Computed values

Within DFT (r2SCAN), the (110) surface of Lu3GaN (#221) is found to have a surface energy of 1.5 J/m².
Within Boltzmann equation in r2SCAN, RaSrCu4O8 (Pmmm) is found to have a share of the lattice thermal conductivity that is tunnelling between modes at 300 K by the Boltzmann equation in r2SCAN of 3.59 %, a ratio of the lattice thermal conductivity in r2SCAN at 300 K in the best direction to that in the worst of 9.6, a lattice thermal conductivity in r2SCAN at 300 K in the worst direction of 2.23 W/(m K), a mean width of the phonons, as a share of their frequency, in r2SCAN at 300 K of 1.8 % and a mean lattice thermal conductivity at 300 K by the Boltzmann equation in r2SCAN of 8.86 W/(m K).